DFT (PBEsol) predicts that wurtzite zinc telluride has a volume of the unit cell (4 atoms) of 111.7 Å³.

DFT (r2SCAN) predicts that Nb10Pb7 (P-31m) has a volume of the unit cell of 360.5 Å³, a number of atoms in the cell of 17 and a volume per atom of 21.20 Å³.

DFT (r2SCAN) gives Pb$_{3}$TiO$_{5}$ (P2$_{1}$) a volume of the unit cell of 325.1 Å³ and a number of atoms in the cell of 18.

DFT (r2SCAN) predicts that Ag$_{3}$Al$_{5}$ (P4/mmm) has a volume of the unit cell (Z = 1) of 130.8 Å³.

PET-OMat-S (machine-learned potential) gives Pd$_{2}$InSb (Pmma) a volume of the unit cell of 156.2 Å³ and a number of atoms in the cell of 8.

MACE-MPA-0 (machine-learned potential) predicts that cubic double perovskite Cs$_{2}$KInCl$_{6}$ has a volume of the unit cell of 1380 Å³ and a number of formula units Z of 4.

DFT (r2SCAN) predicts that ScNiGa$_{3}$ (Pnma) has a volume of the unit cell of 317.0 Å³ and a number of formula units Z of 4.

DFT (PBEsol) predicts that Ta2Ni2GeSi (Pmc21) has a volume of the unit cell of 161.8 Å³ and a number of atoms in the cell of 12.

DFT (r2SCAN) gives ReRu$_{4}$B$_{5}$ (Amm2) a volume of the unit cell of 203.6 Å³, a number of atoms in the cell of 20 and a volume per atom of 10.18 Å³.

DFT (r2SCAN) predicts that Sc$_{2}$O (I4$_{1}$/amd) has a volume of the unit cell (Z = 4) of 186.1 Å³.

r2SCAN+rVV10 gives Hf$_{2}$TiC$_{2}$F$_{2}$ (R$\bar{3}$m) a volume of the unit cell (hexagonal axes) of 254.3 Å³, a number of formula units Z of 3 and a volume per atom of 12.11 Å³.

hybrid DFT (HSE06) gives Ti$_{3}$NbAl$_{4}$ (Pm) a volume of the unit cell of 128.7 Å³ and a number of formula units Z of 1.

DFT (PBE) gives L10 NiPd a volume of the unit cell of 26.52 Å³ and a number of atoms in the cell of 2.

hybrid DFT (HSE06) predicts that indium nitrate (In(NO$_{3}$)$_{3}$) (R$\bar{3}$c) has a volume of the unit cell (hexagonal axes) of 1388 Å³, a number of atoms in the cell of 78 and a volume per atom of 17.80 Å³.

DFT (PBEsol) gives Cs$_{4}$CdZnSn$_{2}$ (C2/m) a volume of the unit cell (16 atoms) of 688.5 Å³.

PET-MAD-S 1.6 (machine-learned potential) predicts that filled skutterudite LaRu$_{4}$P$_{12}$ has a volume of the unit cell of 530.2 Å³ and a number of formula units Z of 2.

DFT (PBE) gives Al$_{3}$As$_{2}$Sb (Imm2) a volume of the unit cell of 307.1 Å³ and a number of atoms in the cell of 12.

DFT (PBEsol) predicts that K$_{2}$PdTe$_{2}$ (Immm) has a volume of the unit cell of 318.3 Å³, a number of atoms in the cell of 10 and a volume per atom of 31.83 Å³.

DFT (PBE) predicts that Nd$_{3}$NiPd$_{2}$Sn$_{3}$ (P$\bar{6}$2m) has a volume of the unit cell (Z = 1) of 205.0 Å³.

DFT (r2SCAN) predicts that Ba3PtAu8 (R-3m) has a volume of the unit cell (hexagonal axes) of 825.2 Å³ and a number of atoms in the cell of 36.

HISS predicts that ZrGa (Cmcm) has a volume of the unit cell (Z = 4) of 152.5 Å³.

r2SCAN+rVV10 predicts that GaAl$_{2}$P$_{3}$ (Cc) has a volume of the unit cell (24 atoms) of 488.4 Å³ and a volume per atom of 20.35 Å³.

SevenNet-l3i5 (machine-learned potential) predicts that chalcopyrite lithium indium diselenide (I$\bar{4}$2d) has a volume of the unit cell (Z = 4) of 435.3 Å³.

DFT (PBEsol) predicts that SnGe3O8 (R-3) has a volume of the unit cell (hexagonal axes) of 335.3 Å³, a number of atoms in the cell of 36 and a volume per atom of 9.315 Å³.

WC predicts that BaMgZn$_{2}$ (Fm$\bar{3}$m) has a volume of the unit cell of 392.7 Å³ and a number of formula units Z of 4.

DFT (r2SCAN) gives NbCo$_{2}$B$_{2}$ (Cmc2$_{1}$) a volume of the unit cell (20 atoms) of 192.6 Å³.

DFT (PBEsol) predicts that Ni$_{5}$Si (C2/m) has a volume of the unit cell of 124.3 Å³ and a number of formula units Z of 2.

DFT (r2SCAN) gives Ga$_{2}$ZnGeO$_{6}$ (R3) a volume of the unit cell (hexagonal axes) of 291.7 Å³ and a number of formula units Z of 3.

PET-OMat-S (machine-learned potential) predicts that NbAg$_{5}$Zn$_{4}$ (P4/mmm) has a volume of the unit cell of 164.8 Å³ and a number of formula units Z of 1.

r2SCAN+D3(BJ)-ATM predicts that NaLiCdI$_{4}$ (P2/m) has a volume of the unit cell of 232.2 Å³ and a number of formula units Z of 1.

DFT (PBEsol) predicts that Ga$_{3}$N$_{2}$P (Cmc2$_{1}$) has a volume of the unit cell of 330.9 Å³ and a number of formula units Z of 4.

r2SCAN+rVV10 predicts that CsTaW$_{3}$Te$_{2}$S$_{6}$ (P6$_{3}$/mmc) has a volume of the unit cell of 667.9 Å³ and a number of formula units Z of 2.